First-principles data

| Compound | Symmetry | Functional | Ratio of bulk to shear moduli (K/G) | Longitudinal elastic wave velocity (vl) [km s⁻¹] | vt [km s⁻¹] | Average elastic wave velocity vm [km s⁻¹] | TD [K] | Minimum phonon thermal conductivity [W/mK] |
|---|---|---|---|---|---|---|---|---|
| Sr4Pd4O11 | P1 | r²SCAN | 2.79 | 5.57 | 2.75 | 3.08 | 390 | 1.1 |